[an estimate of Ce³⁺'s light (r2SCAN+U ΔSCF and a learned potential's force constants)] CaSnN2 (space group R-3m): estimated Stokes shift of Ce³⁺ = 0.26 eV, estimated width of each of Ce³⁺'s two emission bands at 300 K = 223 meV